Calculated properties

r2SCAN meta-GGA gives La3RhAl (space group C2/m) a L* (CIELAB colour) of 80, an a* of -2, a b* (CIELAB color) of 5 and a C*ab of 5.
r2SCAN meta-GGA gives K2CaH4 (space group I4/mmm) a mean atomic volume of 19.6 A^3/atom.